First-principles data

formula & space group & system & theory & remark & result \\
\hline
Na3Mn2SbS6 & C2/m & - & r2SCAN shifted to the HSE06 gap & - & real part of the refractive index at 589 nm with the electric field 6° off the a axis 1.81; n (E ∥ b, λ = 589 nm) 1.84; refractive index at 589 nm approximately along c* 2.27 \\
Eu$_3$AuO$_6$ & P-1 & - & r2SCAN shifted to the HSE06 gap & - & real part of the refractive index at 589 nm with the electric field 30° off the a axis 2.12; RI at 589 nm (21° from the c axis) 2.35; refractive index at 589 nm in a direction 16° from the b axis 2.44 \\
CaMgNiF6 & P-31c & - & r2SCAN+U shifted to the HSE06 gap & - & ordinary refractive index at 589 nm 1.45; n (E ∥ c, λ = 589 nm) 1.44 \\
C$_{18}$H$_{28}$CoN$_6$O$_{12}$ & P-1 & - & r2SCAN+rVV10 shifted to the HSE06 gap & - & real part of the refractive index at 589 nm with the electric field 30° off the a axis 1.49; RI at 589 nm (35° from the c axis) 1.67; refractive index at 589 nm in a direction 23° from the b axis 1.79 \\
K$_2$Tl$_2$OsO$_6$ & C2/m & - & r2SCAN shifted to the HSE06 gap & - & n (E ∥ c, λ = 589 nm) 1.00; index of refraction for 589 nm light polarized perpendicular to the bc-plane 2.48; n (E ∥ b, λ = 589 nm) 3.02 \\
SrAg$_2$TeO$_6$ & P2$_1$/c & - & r2SCAN shifted to the HSE06 gap & - & real part of the refractive index at 589 nm with the electric field 29° off the a axis 2.74; n (E ∥ b, λ = 589 nm) 2.18; RI at 589 nm (60° from the c axis) 1.92 \\
CsTlWCl6 & P312 & - & r2SCAN+U+rVV10 shifted to the HSE06 gap & - & ordinary refractive index at 589 nm 1.94; n (E ∥ c, λ = 589 nm) 1.87 \\
K$_2$Ba(NO$_2$)$_4$ & C2/m & - & r2SCAN shifted to the HSE06 gap & - & n(589 nm, E ⊥ ab) 1.56; index of refraction along a at a wavelength of 589 nm 1.59; n (E ∥ b, λ = 589 nm) 1.78 \\
AgCoPtO$_4$ & Imma & - & r2SCAN+U shifted to the HSE06 gap & - & index of refraction along a at a wavelength of 589 nm 2.80; n (E ∥ b, λ = 589 nm) 3.04; n (E ∥ c, λ = 589 nm) 2.99 \\
Sr4Sn4O11 & P1 & - & r2SCAN shifted to the HSE06 gap & - & refractive index at 589 nm approximately along c* 2.18; real part of the refractive index at 589 nm with the electric field 41° off the a axis 2.69; refractive index at 589 nm in a direction 43° from the b axis 3.24 \\
C$_9$H$_{13}$Cl$_2$CoNS$_2$ & P-1 & - & r2SCAN+rVV10 shifted to the HSE06 gap & - & real part of the refractive index at 589 nm with the electric field 35° off the a axis 1.72; refractive index at 589 nm in a direction 51° from the b axis 1.80; refractive index at 589 nm in a direction 42° from the b axis 1.82 \\
beta-KBiP2Se6 & - & - & r2SCAN shifted to the HSE06 gap with spin–orbit coupling & - & real part of the refractive index at 589 nm with the electric field 23° off the a axis 3.55; RI at 589 nm (25° from the c axis) 3.65; n (E ∥ b, λ = 589 nm) 3.78 \\
C$_{12}$H$_{16}$Br$_4$CuN$_2$ & P-1 & - & r2SCAN+rVV10 shifted to the HSE06 gap & - & RI at 589 nm (13° from the c axis) 1.76; real part of the refractive index at 589 nm with the electric field 10° off the a axis 1.86; refractive index at 589 nm in a direction 27° from the b axis 1.95 \\
VO(PO$_4$) & C2/c & - & r2SCAN shifted to the HSE06 gap & - & index of refraction for 589 nm light polarized perpendicular to the bc-plane 2.55; n (E ∥ b, λ = 589 nm) 2.67; n (E ∥ c, λ = 589 nm) 3.29 \\
AlSnTaO$_6$ & P-31c & - & r2SCAN shifted to the HSE06 gap & - & ordinary refractive index at 589 nm 2.08; n (E ∥ c, λ = 589 nm) 2.01 \\
Ta$_5$Mn$_4$Ni & P4/mmm & under 16 GPa pressure & DFT-r2SCAN & doubtful: two programs disagree under PBEsol & refractive index n (λ = 589 nm) 4.661; extinction coefficient k at 589 nm 3.037; extinction coefficient k at 193 nm 3.238 \\
H5IO6 & P21/c & - & r2SCAN+rVV10 shifted to the HSE06 gap & - & RI at 589 nm (18° from the c axis) 1.67; n (E ∥ b, λ = 589 nm) 1.73; real part of the refractive index at 589 nm with the electric field 48° off the a axis 1.77 \\
Ba$_2$VO$_4$ & P2$_1$/c & - & r2SCAN+U shifted to the HSE06 gap & - & RI at 589 nm (12° from the c axis) 1.96; real part of the refractive index at 589 nm with the electric field 16° off the a axis 1.98; n (E ∥ b, λ = 589 nm) 1.99 \\
FeP$_2$O$_7$ & C2/m & - & r2SCAN+U shifted to the HSE06 gap & - & RI at 589 nm (12° from the c axis) 1.76; n (E ∥ b, λ = 589 nm) 1.89; real part of the refractive index at 589 nm with the electric field 42° off the a axis 2.46 \\
LiBaCeS$_3$ & Cmcm & - & r2SCAN+rVV10 shifted to the HSE06 gap & - & index of refraction along a at a wavelength of 589 nm 2.19; n (E ∥ b, λ = 589 nm) 2.13; n (E ∥ c, λ = 589 nm) 2.15 \\
LiCd2GaO4 & I-4 & - & r2SCAN shifted to the HSE06 gap & - & ordinary refractive index at 589 nm 2.05; n (E ∥ c, λ = 589 nm) 2.04 \\
BaAc2PtO5 & P4/mbm & - & r2SCAN shifted to the HSE06 gap with spin–orbit coupling & - & ordinary refractive index at 589 nm 2.24; n (E ∥ c, λ = 589 nm) 2.25 \\
CsLiFeCl$_4$ & P-1 & - & r2SCAN+U+rVV10 shifted to the HSE06 gap & - & refractive index at 589 nm in a direction 8° from the b axis 1.75; real part of the refractive index at 589 nm with the electric field 34° off the a axis 1.76; RI at 589 nm (16° from the c axis) 1.79 \\
K2HgSiTe4 & I-42m & - & r2SCAN+rVV10 shifted to the HSE06 gap & - & ordinary refractive index at 589 nm 3.14; n (E ∥ c, λ = 589 nm) 3.61 \\
Na$_5$AlO$_4$ & Pbca & - & r2SCAN shifted to the HSE06 gap & - & index of refraction along a at a wavelength of 589 nm 1.60; n (E ∥ b, λ = 589 nm) 1.59; n (E ∥ c, λ = 589 nm) 1.60 \\
C$_5$H$_8$F$_4$N$_2$O & C2/c & - & r2SCAN+rVV10 shifted to the HSE06 gap & - & RI at 589 nm (13° from the c axis) 1.55; n (E ∥ b, λ = 589 nm) 1.57; real part of the refractive index at 589 nm with the electric field 30° off the a axis 1.60 \\
LaCuTe2 & P-421m & - & r2SCAN+rVV10 shifted to the HSE06 gap & - & ordinary refractive index at 589 nm 3.80; n (E ∥ c, λ = 589 nm) 3.47 \\
MgHgS$_2$ & Cm & - & r2SCAN shifted to the HSE06 gap & - & RI at 589 nm (48° from the c axis) 2.57; real part of the refractive index at 589 nm with the electric field 38° off the a axis 2.58; n (E ∥ b, λ = 589 nm) 2.72 \\
Cs$_2$LiLuBi$_2$ & Ibam & - & r2SCAN+rVV10 shifted to the HSE06 gap & - & index of refraction along a at a wavelength of 589 nm 3.22; n (E ∥ b, λ = 589 nm) 3.08; n (E ∥ c, λ = 589 nm) 4.01 \\
CsKAgF$_6$ & C2 & - & r2SCAN shifted to the HSE06 gap & - & real part of the refractive index at 589 nm with the electric field 45° off the a axis 1.64; n (E ∥ b, λ = 589 nm) 1.67; RI at 589 nm (44° from the c axis) 1.77 \\
EuInGe$_2$O$_7$ & C2 & - & r2SCAN shifted to the HSE06 gap & - & RI at 589 nm (15° from the c axis) 1.75; n (E ∥ b, λ = 589 nm) 1.80; real part of the refractive index at 589 nm with the electric field 26° off the a axis 1.81 \\
Zn$_3$Mn$_2$O$_7$ & Cmc2$_1$ & - & r2SCAN+U shifted to the HSE06 gap & - & index of refraction along a at a wavelength of 589 nm 2.78; n (E ∥ b, λ = 589 nm) 2.85; n (E ∥ c, λ = 589 nm) 2.88 \\